Calculated properties

FeLa2BiO6 (R-3) | DFT-PBE (remark: another spin order may be lower) | net magnetic moment 5.0 μB/formula unit
CrRh5 (Cmmm) | DFT-r2SCAN | net magnetic moment 0.94 μB/formula unit
CoZnAs (P4/nmm) | DFT-r2SCAN (remark: the magnetic order is undecided) | net magnetic moment 0.00 μB/formula unit
LiSnF5 (C2/c) | DFT-r2SCAN | net magnetic moment 0.00 μB/formula unit
RbScS2 (P6_3/mmc) | DFT-r2SCAN | net magnetic moment 0.00 μB/formula unit
Cu18Sc17InO36 (P-3m1) | r2SCANh | net magnetic moment 0.00 μB/formula unit
Li3(CN2)(N3) (Cmme) | DFT-r2SCAN | net magnetic moment 0.00 μB/formula unit
Li11Ti6O18 (P2_1/m) | r2SCAN+U (remark: the magnetic order is undecided) | net magnetic moment 0.79 μB/formula unit
lutetium nickel borocarbide (I4/mmm) | rev-vdW-DF2 | net magnetic moment 0.00 μB/formula unit
Bi4Si9O24 (P-6) | DFT-r2SCAN | net magnetic moment 0.00 μB/formula unit
LiCr2F6 (Pc) | DFT-r2SCAN | net magnetic moment 7.00 μB/formula unit
NaO2 (Pnma) | DFT-r2SCAN | net magnetic moment 0.00 μB/formula unit